Compound & Symmetry & Case & Method & Remark & Result \\
\hline
lithium americium titanium oxide LiAmTiO$_4$ & P4/nmm, no. 129 & - & DFT (r2SCAN) & - & heat of formation -3.09 eV atom⁻¹ \\
potassium sodium tantalum oxide K$_2$NaTaO$_8$ & I-42m, no. 121 & - & DFT-PBEsol & - & calculated bandgap 3.01 eV \\
Hg4SSeTe2 & P3m1, no. 156 & - & DFT-PBEsol & without LO-TO splitting & highest Γ-point phonon frequency 232 1/cm \\
rubidium cobalt fluoride Rb$_2$CoF$_4$ & I4/mmm, no. 139 & (114) surface plane, outermost layer RbF, subsurface half a layer of F and Co & r2SCAN+U & - & energy of filled surface states above the top of the valence band 0.10 eV; tensile surface stress τ averaged over in-plane directions 0.1 N/m \\
lithium calcium chloride LiCaCl$_3$ & R3c, no. 161 & - & rev-vdW-DF2 & - & electron band mass 0.44 m₀ \\
Cs2MnI5 & P4/mmm & - & r2SCAN+U+rVV10 & - & total magnetic moment per atom 0.51 Bohr magnetons per atom \\
intermetallic La$_2$In$_3$GaAl$_4$ & Amm2, no. 38 & - & DFT-PBEsol & - & heat of formation -0.32 eV atom⁻¹ \\
zero-dimensional perovskite Cs$_4$SnBr$_6$ & - & - & r2SCAN+rVV10 shifted to the HSE06 gap & - & ordinary refractive index at 589 nm 1.88; c-axis refractive index at 589 nm 1.89 \\
Sc5As4Se & Immm & - & DFT (r2SCAN) & - & a-axis length 3.871 Å; b-axis lattice constant 5.464 Å; cell parameter along the c axis 19.37 Å; mass density 4.892 g cm⁻³; average nearest-neighbour interatomic distance 2.707 Å; min. internuclear distance 2.676 Å \\
amorphous ZrO2 & - & Pb on Zr's site & hybrid DFT (HSE06) & this method missed its lab check; a learned potential made the glass & std. dev. over sites, vertical level vs. VBM, 0 → -1 0.27 eV; std. dev. over sites, vertical level vs. VBM, -1 → 0 0.26 eV; std. dev. over sites, vertical level vs. VBM, -1 → -2 0.26 eV; std. dev. over sites, vertical level vs. VBM, -2 → -1 0.13 eV \\
GaN channel with a Si$_{0.7}$Al$_{0.3}$O$_{1.35}$N$_{0.34}$ dielectric & - & - & r2SCAN with hybrid band edges & a learned potential made the glass & VBO (barrier for holes) 0.472 eV \\
rubidium thallium oxide Rb$_3$TlO$_3$ & P2$_1$/c, no. 14 & mobile holes (h⁺) & HSE06+SOC & The holes are so heavy that they may hop rather than move in bands, which the calculation assumes & Seebeck coefficient α for a doping density of 1e+18/cm³ at 300 K 751 uV/K; Seebeck coefficient α for a doping density of 1e+19/cm³ at 300 K 552 uV/K; Seebeck coefficient α for a doping density of 1e+20/cm³ at 300 K 353 uV/K; Seebeck coefficient α for a doping density of 1e+21/cm³ at 300 K 148 uV/K \\
Cs$_2$CdI$_3$Cl & Immm, no. 71 & - & r2SCAN+rVV10 shifted to the HSE06 gap & - & refractive index n (λ → ∞) 1.89; ion-clamped dielectric constant 3.58; index of refraction at 589 nm 1.96; long-wavelength Δn 0.081; double refraction for 589 nm light 0.107; Abbe's number 16 \\
P-421c Pd4Se(001) on P42/mnm MgSb2O6(001) & - & - & r2SCAN+rVV10 & - & shortest interatomic distance across the interface 2.05 Å; interface dipole barrier -1.43 eV \\
Y$_6$Sn$_2$SbTe$_3$ & C2/m, no. 12 & - & r2SCAN+rVV10 & - & elastic stiffness C46 -8.8 GPa \\
intermetallic Pt$_2$PdAl & Fmmm, no. 69 & - & DFT (r2SCAN) & - & average Bader charge of Pt -0.85 e; average Bader charge of Pd -0.44 e; average Bader charge of Al 2.15 e \\
(100) intermetallic Fe$_3$In surface & Pmmn, no. 59 & - & DFT (r2SCAN) & - & surface energy 1.54 J m⁻² \\
chalcopyrite ZnSnN2 & I-42d & +1% uniaxial strain along [001] & vdW-DF3-opt2 & - & calculated bandgap 0.00 eV \\
zirconium boride Zr$_3$B$_4$ & Immm, no. 71 & - & DFT (r2SCAN) & - & atomic volume 12.1 Å3/atom \\
Ag$_2$Hf(BO$_3$)$_2$ & C2/m, no. 12 & - & DFT (r2SCAN) & - & convex hull distance ΔE$_{hull}$ 41 meV atom⁻¹; cohesive energy per atom 6.00 eV atom⁻¹; mass density 6.58 g cm⁻³; formation energy per atom including spin-orbit coupling -2.218 eV atom⁻¹ \\
intermetallic Ni$_3$Cu & Pm-3m, no. 221 & neutral nickel vacancy (V$_{Ni}$), Ni-rich & DFT (r2SCAN) & - & unrelaxed E$_{form}$ 1.46 eV; change in total magnetic moment -0.3 μ_B \\
CsPt(SO$_4$)$_2$ & P-1, no. 2 & temp. 300 K & DFT (r2SCAN) & - & median v$_g$ of heat-carrying phonons along the direction of lowest κ 0.80 km/s \\
CoInTeO$_6$ & P312, no. 149 & - & r2SCAN+U & - & electron band mass 0.34 m₀ \\
platinum tin oxide PtSnO$_4$ & I4$_1$md, no. 109 & - & DFT (r2SCAN) & - & convex hull distance ΔE$_{hull}$ 18 meV atom⁻¹; cohesive energy per atom 4.61 eV atom⁻¹; mass density 9.10 g cm⁻³; formation energy per atom including spin-orbit coupling -1.242 eV atom⁻¹ \\
silver lithium telluride AgLiTe & Pnma, no. 62 & - & hybrid DFT (HSE06) & - & calculated smallest direct gap 1.593 eV \\
NiTa$_2$O$_6$ (nickel tantalate) & P321, no. 150 & - & r2SCAN+U & - & single-axis rms displacement u$_{rms}$ (Ni, 0 K) 0.038 Å; single-axis rms displacement u$_{rms}$ (Ta, 0 K) 0.027 Å; single-axis rms displacement u$_{rms}$ (O, 0 K) 0.052 Å \\
lithium platinum indium oxide Li$_3$PtIn$_3$O$_8$ & R-3m, no. 166 & - & DFT (r2SCAN) & - & n(O 2p) per atom summed over filled states 5.0; centre of gravity of the occupied O 2p states with respect to the top of the valence band -2.72 eV \\
rhombohedral ScCl$_3$ (0001)/hexagonal WS$_2$ (0001) heterointerface & - & - & r2SCAN+rVV10 with HSE06 band edges & - & VBO (film − the substrate) -3.45 eV; CBO (film − the substrate) 0.20 eV \\
CrPd5Se & P4/mmm & - & DFT (r2SCAN) & - & slope of ln(magnetic moment) vs. ln(volume) 0.32; bulk modulus 147 GPa \\
Y4MgV3O12 & P-1 & - & r2SCAN+U and HSE06 & - & static dielectric constant 20.4 \\
rubidium barium iridium oxide RbBa$_2$IrO$_4$ & I4/mmm, no. 139 & - & DFT (r2SCAN) & - & convex hull distance ΔE$_{hull}$ 44 meV atom⁻¹; cohesive energy per atom 4.89 eV atom⁻¹; mass density 6.92 g cm⁻³; formation energy per atom including spin-orbit coupling -1.978 eV atom⁻¹ \\
yttrium zinc telluride Y$_5$Zn$_2$Te$_2$ & Cmce, no. 64 & - & r2SCAN+rVV10 & - & Drude plasma energy ħΩ_p 1.37 eV; r.m.s. Fermi speed 1.76 ×10⁵ m/s; ρ$_{0λ}$ product 51.2 ×10⁻¹⁶ Ω m²; minimum plasma frequency 1.32 eV; ω$_p$,max 1.43 eV; ρλ product along the best axis 48.1 ×10⁻¹⁶ Ω m² \\